tetragonal Ti6CN2 (P42/mnm), (0 0 1) surface plane, 13.7 Å thick film
functional: DFT (PBEsol)
work function: 3.1 eV

orthorhombic MnCoSi, (2 1 0) surface plane
functional: DFT (r2SCAN)
work function: 4.7 eV

cubic TmNi4In (F-43m), (1 1 1) surface plane, outermost layer 3 Ni, subsurface Tm
functional: DFT (r2SCAN)
work function: 4.8 eV

orthorhombic FePd3Cu (Cmcm), (1 0 0) surface plane, 3.9 Å thick film
functional: LDA+SOC
work function: 5.3 eV